{"formula": "A15 AlV3", "xc": "r²SCAN", "cohesive energy [eV per atom]": 4.58, "electronic DOS g(E_F) [per eV per atom]": 0.90, "Sommerfeld constant without mass enhancement [mJ/(mol K²)]": 8.52, "crystal density [g/cm^3]": 5.26}
{"formula": "Pd5Au2Te", "sg": "I4/mmm", "xc": "r²SCAN", "energy above hull (E_hull) [meV/atom]": 29, "cohesive energy [eV per atom]": 3.87, "electronic DOS g(E_F) [per eV per atom]": 0.62, "Sommerfeld constant without mass enhancement [mJ/(mol K²)]": 11.60, "crystal density [g/cm^3]": 13.37, "formation energy E_f calculated with spin–orbit coupling (SOC) [eV per atom]": -0.162}
{"formula": "barium chlorate (Ba(ClO3)2)", "sg": "Fdd2", "xc": "r²SCAN", "50 K vibrational entropy [J/(mol K)]": 36.0, "100 K vibrational entropy [J/(mol K)]": 93.6, "200 K vibrational entropy [J/(mol K)]": 176.4, "298 K vibrational entropy [J/(mol K)]": 235.8, "600 K vibrational entropy [J/(mol K)]": 363.6, "1000 K vibrational entropy [J/(mol K)]": 469.8, "experiment": "Ba(ClO3)2 (phase not stated): standard entropy = 234 J/(mol K)"}
{"formula": "Ba-Pd-Pt-Bi compound Ba2PdPtBi4", "sg": "Amm2", "xc": "r2SCAN+rVV10", "energy above hull (E_hull) [meV/atom]": 2, "cohesive energy [eV per atom]": 3.91, "electronic DOS g(E_F) [per eV per atom]": 0.34, "Sommerfeld constant without mass enhancement [mJ/(mol K²)]": 6.40, "crystal density [g/cm^3]": 9.60, "formation energy E_f calculated with spin–orbit coupling (SOC) [eV per atom]": -0.724}